First-principles data

Calculations on a neutral aluminum monovacancy (V<sub>Al</sub>) in Al<sub>3</sub>Pd<sub>2</sub>U (P6/mmm) (36-atom cell, chemical potentials of the pure elements) with PBEsol (remark: not the ground state) yield a formation enthalpy of 1.87 eV.
With r2SCAN, we obtain for a neutral silicon monovacancy (V<sub>Si</sub>) (site 4 of 6) in GeSi<sub>6</sub>C (Pmm2) (32-atom cell, chemical potentials of the pure elements) a formation enthalpy of 2.69 eV.
Calculations on a neutral O vacancy (4-fold site) in Ag2In2GeO6 (C2/m) (33-atom cell, from the pure elements) with HSE06 (remark: doubtful: it includes the strain energy of another functional's geometry) yield a formation enthalpy of 3.41 eV.
With r2SCAN-L, we obtain for a neutral selenium-on-antimony antisite (Se<sub>Sb</sub>) in Sn<sub>2</sub>Sb<sub>2</sub>Se<sub>5</sub> (P-3m1) (36-atom cell, chemical potentials of the pure elements) (remark: doubtful: it includes the strain energy of another functional's geometry) a formation enthalpy of 1.11 eV.
Calculations on a neutral Te vacancy in Hg2GeTe4 (I-4) (Te-rich) with r2SCAN yield a formation enthalpy of 1.13 eV.
Calculations on a neutral Au vacancy in Ba6Ag3Au (P21/m) (Au-rich) with r2SCAN yield a formation enthalpy of 1.68 eV.
With r2SCAN+rVV10, we obtain for a neutral N vacancy in MgRh2NiN (P4/mmm) (30-atom cell, from the pure elements) a formation enthalpy of -0.02 eV.
With mBEEF, we obtain for a neutral copper-on-indium antisite (Cu<sub>In</sub>) in In<sub>4</sub>CuMg (I4/mcm) (24-atom cell, chemical potentials of the pure elements) (remark: doubtful: it includes the strain energy of another functional's geometry) a formation enthalpy of 0.57 eV.
Calculations on a neutral tellurium-on-gallium antisite (Te<sub>Ga</sub>) in silver gallium ditelluride (R3m) (28-atom cell, chemical potentials of the pure elements) with r2SCAN yield a formation enthalpy of 1.08 eV.
Calculations on a neutral silver monovacancy (V<sub>Ag</sub>) (site 1 of 2) in Ag<sub>2</sub>BaGeSSe<sub>3</sub> (P1) (32-atom cell, chemical potentials of the pure elements) with r2SCAN yield a formation enthalpy of 0.42 eV.
With HSE06, we obtain for a neutral O vacancy (site 1 of 3) in Mn4SnO8 (C2/m) (26-atom cell, from the pure elements) (remark: not the ground state) a formation enthalpy of 3.86 eV.
With BEEF-vdW, we obtain for a neutral indium-on-tellurium antisite (In<sub>Te</sub>) (site 2 of 3) in InBa<sub>2</sub>Te<sub>4</sub> (P2<sub>1</sub>/m) (28-atom cell, chemical potentials of the pure elements) (remark: doubtful: it includes the strain energy of another functional's geometry) a formation enthalpy of 1.73 eV.
With r2SCAN, we obtain for a neutral uranium monovacancy (V<sub>U</sub>) in Al<sub>8</sub>Cu<sub>4</sub>U (I4/mmm) (U-rich limit) a formation enthalpy of 1.98 eV.
Calculations on a neutral zirconium-on-gallium antisite (Zr<sub>Ga</sub>) in GaCuZr (F-43m) (48-atom cell, chemical potentials of the pure elements) with r2SCAN yield a formation enthalpy of 4.09 eV.
Calculations on a neutral arsenic monovacancy (V<sub>As</sub>) (site 1 of 6) in ordered GaP<sub>0.25</sub>As<sub>0.75</sub> (P3m1) (48-atom cell, chemical potentials of the pure elements) with r2SCAN+D3(BJ)-ATM (remark: doubtful: it includes the strain energy of another functional's geometry) yield a formation enthalpy of 3.80 eV.
With r2SCAN, we obtain for a neutral strontium monovacancy (V<sub>Sr</sub>) in ordered Sr<sub>0.5</sub>Ca<sub>0.5</sub>Ag (Pmma) (32-atom cell, chemical potentials of the pure elements) a formation enthalpy of 2.02 eV.
Calculations on a neutral native silver interstitial (Ag<sub>i</sub>) in Cu<sub>3</sub>AgSr<sub>2</sub>P<sub>4</sub> (P-4m2) (30-atom cell, chemical potentials of the pure elements) with r2SCAN+SOC (remark: doubtful: it includes the strain energy of another functional's geometry) yield a formation enthalpy of 2.07 eV.
Calculations on a neutral scandium-on-zirconium antisite (Sc<sub>Zr</sub>) in AgZr<sub>2</sub>Sc<sub>2</sub> (I4/mmm) (25-atom cell, chemical potentials of the pure elements) with SevenNet-0 (machine-learned potential) yield a formation enthalpy of -0.05 eV.
With HSE06, we obtain for a neutral cobalt monovacancy (V<sub>Co</sub>) (site 1 of 2) in Co<sub>2</sub>Ru<sub>7</sub>Mo (Cm) (30-atom cell, chemical potentials of the pure elements) (remark: doubtful: it includes the strain energy of another functional's geometry) a formation enthalpy of 1.58 eV.
With SOGGA, we obtain for a neutral carbon monovacancy (V<sub>C</sub>) in HfCo<sub>2</sub>CSi (Cmcm) (30-atom cell, chemical potentials of the pure elements) (remark: doubtful: it includes the strain energy of another functional's geometry) a formation enthalpy of 0.69 eV.
With HSE06, we obtain for a neutral In-on-Ag antisite (11-fold site) in Ni4Ag3In3 (P-3m1) (30-atom cell, from the pure elements) (remark: doubtful: it includes the strain energy of another functional's geometry) a formation enthalpy of -0.87 eV.
With PET-OMat-S (machine-learned potential), we obtain for a neutral ruthenium monovacancy (V<sub>Ru</sub>) in Rh<sub>2</sub>Ru (I4/mmm) (ruthenium-rich, 27 atoms/cell) a formation enthalpy of 2.19 eV.
Calculations on a neutral cobalt monovacancy (V<sub>Co</sub>) in Co<sub>2</sub>LuGe<sub>2</sub> (I4/mmm) (Co-rich limit) with r2SCAN yield a formation enthalpy of 0.48 eV.
Calculations on a neutral palladium-on-aluminum antisite (Pd<sub>Al</sub>) in Al<sub>3</sub>Pd<sub>2</sub>La (P6/mmm) (36-atom cell, chemical potentials of the pure elements) with BEEF-vdW (remark: doubtful: it includes the strain energy of another functional's geometry) yield a formation enthalpy of 0.01 eV.